Formula & Symmetry & Functional & Density [g/cm3] & Energy above the convex hull of competing phases [meV per atom] & E_coh [eV per atom] & Total DOS at the Fermi energy [per eV per atom] \\
\hline
YbNiH2 & P4/mmm & DFT-r2SCAN & 9.54 & 71 & 3.32 & 0.61 \\